Simulation summary

monoclinic Li5GaS4 (P2_1/m)
functional: r2SCAN
energy above the hull (EAH): 15 meV/atom
E_coh: 3.62 eV atom⁻¹
ρ_calc: 2.30 g/cm^3

monoclinic Pt2CuAu (C2/m)
functional: r2SCAN
abs. cross section per particle volume (small sphere in water, 400–700 nm): 18 μm²/μm³
abs. cross section per particle volume (small sphere in water, 700–1350 nm): 3.7 μm²/μm³

trigonal ordered Cd0.625Hg0.375S (P3m1), -2% biaxial strain parallel to (0001)
functional: HSE06
lowest optical phonon frequency at Γ (imaginary shown as negative): 16.76 cm^-1

tetragonal MnSbO (P4/nmm)
functional: r2SCAN
AFM ordering temperature (TN): 464 K
TMF: 593 K
magnon band width: 93 meV